Calculated properties

crystal	case	method	result
wurtzite GaN	calcium–hydrogen defect pair (Ca_{Ga}–H_{i})	HSE	net spin moment (charge +1) 1 μB; net spin moment (charge 0) 0 μB
monoclinic HfO2	fluorine–lanthanum defect pair (F_{O}–La_{Hf})	HSE	net spin moment (charge +1) 1 μB; net spin moment (charge 0) 0 μB; net spin moment (charge -2) 0 μB